Simulation summary

intermetallic La3InAl in Cmcm | r2SCAN | energy above hull: 92 meV/atom | cohesive energy: 3.95 eV/atom | states at Fermi level: 0.57 per eV per atom | unenhanced Sommerfeld coefficient: 6.75 mJ/(mol K²) | density: 5.90 g/cm³
Sc7Ag2Te2 (scandium silver telluride) in Imm2 | r2SCAN | energy above hull: 32 meV/atom | cohesive energy: 4.07 eV/atom | states at Fermi level: 0.76 per eV per atom | unenhanced Sommerfeld coefficient: 19.8 mJ/(mol K²) | density: 5.08 g/cm³ | formation energy with spin-orbit coupling: -0.572 eV/atom
HfCrN (hafnium chromium nitride) in P4/nmm | PBEsol+DMFT | electronic heat capacity coefficient γ: 5.097 mJ/(mol K²)
Ti6CoAs2 (titanium cobalt arsenide) in P-62m | r2SCAN | energy above hull: 13 meV/atom | cohesive energy: 5.00 eV/atom | states at Fermi level: 0.58 per eV per atom | unenhanced Sommerfeld coefficient: 12.24 mJ/(mol K²) | density: 5.91 g/cm³
MnPdP (manganese palladium phosphide) in P-62m | r2SCAN | energy above hull: 63 meV/atom | cohesive energy: 4.06 eV/atom | states at Fermi level: 0.41 per eV per atom | unenhanced Sommerfeld coefficient: 2.88 mJ/(mol K²) | density: 7.79 g/cm³
Hf2Ti3Bi in Fmmm | r2SCAN | energy above hull: 81 meV/atom | cohesive energy: 4.89 eV/atom | states at Fermi level: 0.84 per eV per atom | unenhanced Sommerfeld coefficient: 11.82 mJ/(mol K²) | density: 9.69 g/cm³ | formation energy with spin-orbit coupling: -0.030 eV/atom
Zr2MnRu in Fm-3m | r2SCAN | energy above hull: 127 meV/atom | cohesive energy: 5.52 eV/atom | states at Fermi level: 0.94 per eV per atom | unenhanced Sommerfeld coefficient: 8.92 mJ/(mol K²) | density: 7.89 g/cm³
Na2Sb2(C2O4)F6 in C2/c | r2SCAN | isochoric heat capacity (50 K): 82 J/(mol K) | isochoric heat capacity (100 K): 165 J/(mol K) | isochoric heat capacity (200 K): 258 J/(mol K) | isochoric heat capacity (298 K): 302 J/(mol K) | isochoric heat capacity (600 K): 358 J/(mol K) | isochoric heat capacity (1000 K): 381 J/(mol K)
intermetallic TaW2Ti in C2/m | PBEsol+DMFT | electronic heat capacity coefficient γ: 11.788 mJ/(mol K²)
KNbO(P2O7) in P21/c | r2SCAN | isochoric heat capacity (50 K): 43 J/(mol K) | isochoric heat capacity (100 K): 95 J/(mol K) | isochoric heat capacity (200 K): 161 J/(mol K) | isochoric heat capacity (298 K): 200 J/(mol K) | isochoric heat capacity (600 K): 259 J/(mol K) | isochoric heat capacity (1000 K): 282 J/(mol K)
Cr3Si-type Mo3Al | PET-OMAD-S (machine-learned potential) | mean linear thermal expansion coefficient at 300 K: 6.075 10⁻⁶/K | mean Grüneisen parameter at 300 K: 1.662 | heat capacity at constant pressure at 300 K: 90.12 J/(mol K) | entropy at 298.15 K: 99.56 J/(mol K) [expt.: linear thermal expansion coefficient 8 10⁻⁶/K (approximate)]
intermetallic Hf6ZnGa2 in P-62m | r2SCAN | energy above hull: 56 meV/atom | cohesive energy: 5.36 eV/atom | states at Fermi level: 0.77 per eV per atom | unenhanced Sommerfeld coefficient: 16.29 mJ/(mol K²) | density: 11.96 g/cm³ | formation energy with spin-orbit coupling: -0.324 eV/atom
intermetallic NbRuRhSn in I-4m2 | r2SCAN | energy above hull: 41 meV/atom | cohesive energy: 5.77 eV/atom | states at Fermi level: 0.36 per eV per atom | unenhanced Sommerfeld coefficient: 3.40 mJ/(mol K²) | density: 10.73 g/cm³ | formation energy with spin-orbit coupling: -0.412 eV/atom
intermetallic CaTi2Ga4 in I4/mmm | PBEsol+DMFT | electronic heat capacity coefficient γ: 20.195 mJ/(mol K²)
intermetallic Ta4Mn3Fe in Pmmm | PBEsol+DMFT | electronic heat capacity coefficient γ: 16.928 mJ/(mol K²)
Sc2Al3Ge (scandium aluminum germanide) in R-3m | r2SCAN | energy above hull: 96 meV/atom | cohesive energy: 4.31 eV/atom | states at Fermi level: 0.31 per eV per atom | unenhanced Sommerfeld coefficient: 4.32 mJ/(mol K²) | density: 3.83 g/cm³
TaNbGe in Pnma, (001) surface, 8.4 Å film | PBEsol+DMFT | electronic heat capacity coefficient γ: 3.288 mJ/(mol K²)
Sr2FeAl3O8 (strontium iron aluminum oxide) in P21 | r2SCAN+U | isochoric heat capacity (50 K): 45 J/(mol K) | isochoric heat capacity (100 K): 109 J/(mol K) | isochoric heat capacity (200 K): 197 J/(mol K) | isochoric heat capacity (298 K): 251 J/(mol K) | isochoric heat capacity (600 K): 316 J/(mol K) | isochoric heat capacity (1000 K): 336 J/(mol K)
intermetallic Zr2Nb2Zn in I4/mmm | r2SCAN, harmonic, at constant volume | harmonic heat capacity at 298 K by r2SCAN: 119.5 J/(mol K)
intermetallic AgIn in P-6m2 | r2SCAN | energy above hull: 71 meV/atom | cohesive energy: 2.62 eV/atom | states at Fermi level: 0.27 per eV per atom | unenhanced Sommerfeld coefficient: 1.28 mJ/(mol K²) | density: 8.99 g/cm³
SrMgGa2Si in Imm2 | r2SCAN | energy above hull: 62 meV/atom | cohesive energy: 3.16 eV/atom | states at Fermi level: 0.26 per eV per atom | unenhanced Sommerfeld coefficient: 3.05 mJ/(mol K²) | density: 4.31 g/cm³
UPH in P-6m2 | r2SCAN | energy above hull: 63 meV/atom | cohesive energy: 4.67 eV/atom | states at Fermi level: 0.06 per eV per atom | unenhanced Sommerfeld coefficient: 0.42 mJ/(mol K²) | density: 9.37 g/cm³ | formation energy with spin-orbit coupling: -0.959 eV/atom
melt-quenched amorphous Si0.35C0.11N0.33H0.21 (ρ = 2.278 g/cm³) | r2SCAN+rVV10 (remark: a learned potential made the glass) | vibrational entropy at 300 K: 1.157 k_B per atom | zero-point energy: 141 meV/atom
intermetallic La2Rh3 in Cmce | r2SCAN | energy above hull: 79 meV/atom | cohesive energy: 5.52 eV/atom | states at Fermi level: 0.90 per eV per atom | unenhanced Sommerfeld coefficient: 10.60 mJ/(mol K²) | density: 9.16 g/cm³